formula & symmetry & case & method & remark & result & experimental value \\
\hline
Ti4Mn2Rh4Au2Al3Ga & Fmm2 & -1.5% uniaxial strain along [010] & r2SCAN meta-GGA & - & longest Al–neighbour distance in the first coordination sphere 3.391 angstrom; average Poisson strain 0.525 % & - \\
Mn3FeB4 & Pm & - & AM05 & doubtful: it includes the strain energy of another functional's geometry & formation energy -0.5 eV/atom & - \\
Y3Fe2Cd & P4/mmm & - & DFT (PBEsol) & - & total magnetic moment per atom 0.4 μB per atom & - \\
Pb4CdS2Se3 & R-3m & - & PET-OMat-S (machine-learned potential) & - & wavenumber of the lowest-lying optical phonon at the Brillouin zone centre (negative if imaginary) 30.65 cm⁻¹ & - \\
SrPdGe₂ & Cmcm & - & r2SCAN meta-GGA & - & ρλ along the worst axis 30.9 ×10⁻¹⁶ Ω m² & - \\
CaZnSi₂N₄ & I4̄ & - & r2SCAN meta-GGA & - & ω_max 999 cm⁻¹; frequency of the uppermost LO branch as q → 0 999 cm⁻¹; phonon band centre 480 cm⁻¹; first-moment Debye temperature 920 K; largest gap in the vibrational density of states (VDOS) 62 cm⁻¹; zero-point energy (ZPE) 89.2 meV atom⁻¹ & - \\
TaWIr₆ & P6̄m2 & (101̄1) face, 2 Ir termination above WIr and, on the other side, 2 Ir termination above TaIr & r2SCAN meta-GGA & - & surface energy averaged over both terminations 3.48 J/m2; average of the principal surface stresses (mean of both faces, tension positive) 4.2 N/m & - \\
YZnGa & P6₃/mmc & - & r2SCAN meta-GGA & - & ħω_p (intraband, unscreened) 3.89 eV; minimum unscreened plasma energy over polarizations 2.75 eV; position of the lowest plasmon resonance 13.83 eV; plasmonic figure of merit −ε′/ε″ at 633 nm 0.37; αs (opaque sample) 44 %; VLT (10 nm film) 39 % & - \\
Na₃GeTe₃ & P2₁/c & (010) face, Na termination above Te and Na & r2SCAN+rVV10 & - & azimuthally averaged tensile surface stress 0.1 N/m & - \\
Ba(BF₄)F & Pmn2₁ & - & r2SCAN meta-GGA & - & switching energy barrier ΔE (upper limit) 196 meV atom⁻¹; polar double-well depth (upper bound) 196 meV atom⁻¹; intrinsic coercive field Ec (upper bound) 126 MV/cm; total-energy difference E(nonpolar reference) − E(polar) 196 meV atom⁻¹ & - \\
BaCu₃Rh₄O₁₂ & Im3̄ & - & r2SCAN+U & - & Ba-site Vzz 0.00 ×10²¹ V/m²; Cu-site Vzz -8.21 ×10²¹ V/m²; η of the EFG at Cu 0.01; Cu NQCC (absolute value) 43.7 MHz; highest NQR transition frequency for Cu 21.8 MHz; Rh-site Vzz 6.56 ×10²¹ V/m² & - \\
Sc₂Hf₃N₄ & P3̄m1 & - & r2SCAN meta-GGA & - & Sc-site Vzz 0.16 ×10²¹ V/m²; η of the EFG at Sc 0.00; Sc NQCC (absolute value) 0.864 MHz; highest NQR transition frequency for Sc 0.185 MHz & - \\
MgCd₂S₃ & P3m1 & (0001) biaxial strain, ε = -2% & r2SCAN meta-GGA & - & low-frequency dielectric constant 8 & - \\
K2AcLaSe4 & P2/m & - & DFT (PBEsol) & - & formation energy -1.8 eV/atom & - \\
Rb₂W₃O₉(SeO₃) & P6₃ & - & r2SCAN meta-GGA & - & cell volume per atom 15 Å3/atom & - \\
Tl₂CdInCl₅ & Immm & - & r2SCAN+rVV10 & - & c-axis hole effective mass 0.42 m0; effective mass of holes in the b direction 1.1 m0; a-axis hole mass mh,a 6.0 m0 & - \\
P4₂/nmc HfO₂(101)/Fm3̄m ZrO₂(111) heterostructure & - & - & r2SCAN+rVV10 with HSE06 band edges & - & valence band offset Ev(HfO₂) − Ev(ZrO₂) -0.32 eV; conduction band offset Ec(HfO₂) − Ec(ZrO₂) 0.99 eV & - \\
CrPt₅P & P4/mmm & nonmagnetic calculation & DFT (PBEsol) & - & computed energy band gap 0.0 eV & - \\
NaCo₂O₄ & P2₁/m & - & r2SCAN+U & - & total magnetic moment per atom 0.0 μB per atom & - \\
Y2SnSb & Cmcm & - & r2SCAN meta-GGA & - & cell volume per atom 29 Å3/atom & - \\
MgZn3O4 & Pmn21 & - & r2SCAN meta-GGA & - & dominant Raman mode frequency 93 cm⁻¹; percentage share of the strongest Raman line in the spectrum's area 12; scattering efficiency per unit path length and solid angle of the strongest Raman peak 5.6 ×10⁻⁹ per cm per sr; Raman efficiency (total) 45 ×10⁻⁹ per cm per sr; isotropic average of the electronic dielectric tensor 3.78 & - \\
β-Si₃N₄ & P6₃/m & Sb_Si center & r2SCAN with HSE06 band edges & - & charge-state transition level (+/-) referenced to the VBM 2.87 eV; charge-state transition level (+/-) under the CBM 2.90 eV; charge-state transition level (-/2-) referenced to the VBM 5.06 eV; charge-state transition level (-/2-) under the CBM 0.71 eV; charge-state transition level (2-/3-) referenced to the VBM 5.22 eV; charge-state transition level (2-/3-) under the CBM 0.55 eV & - \\
Ta2Mo2S3Se5 & Cm & - & vdW-DF-C09 & doubtful: it includes the strain energy of another functional's geometry & formation energy -0.9 eV/atom & - \\
Ca₅(BO₃)₃F & Cm & Hᵢ center & r2SCAN with HSE06 band edges & - & charge-state transition level (+/-) referenced to the VBM 3.47 eV; charge-state transition level (+/-) under the CBM 2.57 eV & - \\
GdZnAsO & P4/nmm & - & HSE06 hybrid DFT & - & computed minimum vertical gap between the valence and conduction bands 1.78 eV & - \\
WSnS₂Se₂ & P6̄m2 & - & rVV10 & - & formation energy -0.3 eV/atom & - \\
CaAl₂SiO₆ & P2₁/c & - & r2SCAN meta-GGA & - & formation energy -3.3 eV/atom & CaAl2SiO6 (Ca-Al pyroxene, C2/c): formation enthalpy -3299 kJ/mol (298.15 K) \\
Fr₂TaSCl₅ & I4mm & Se_Cl center (site 1 of 2), 1 out of 20 & r2SCAN meta-GGA & - & net spin magnetisation per cell 1 μB; largest on-site spin moment 0.516 μB & - \\
Sm₃OSF₅ & Pm & - & r2SCAN meta-GGA & - & me* (DOS) 0.76 m0; effective density of states in the conduction band at 300 K 1.7e+19 cm^-3; energy offset of the second conduction band from the first 0.81 eV; effective mass of holes 3.4 m0; hole density-of-states effective mass 5.5 m0; VB effective density of states at 300 K 3.3e+20 cm^-3 & - \\
Li₃Sc₂PuSe₆ & C2/m & - & r2SCAN meta-GGA & - & total magnetic moment per atom 0.0 μB per atom & - \\
SrFe2Ge2 & C2/m & - & r2SCAN meta-GGA & - & Sr-site Vzz -2.04 ×10²¹ V/m²; η of the EFG at Sr 0.12; Sr NQCC (absolute value) 15.1 MHz; highest NQR transition frequency for Sr 2.51 MHz; Fe-site Vzz -1.37 ×10²¹ V/m²; η of the EFG at Fe 0.82 & - \\
LiMnInI4 & P21/m & - & r2SCAN+U+rVV10 & - & Mn 3d PDOS per atom integrated over occupied states 5.3; band center ε_3d − E_VBM of occupied Mn states -4.02 eV; In 5s PDOS per atom integrated over occupied states 2.0; band center ε_5s − E_VBM of occupied In states -2.75 eV; In 5p PDOS per atom integrated over occupied states 0.9; I 5p PDOS per atom integrated over occupied states 5.5 & - \\